Computed values

[DFT (LDA)] Sr₂HfTiO₆ (#123): unit cell volume = 125.4 Å³, number of formula units Z = 1
[DFT-r2SCAN] CaY₂CBi (#123): unit cell volume (5 atoms) = 120.8 Å³, volume per atom = 24.15 Å³
[DFT-PBEsol] Ag₄Au₄Sn (#44): unit cell volume (18 atoms) = 313.6 Å³
[DFT-r2SCAN] HfPd₅Zn (#123): unit cell volume (Z = 1) = 112.3 Å³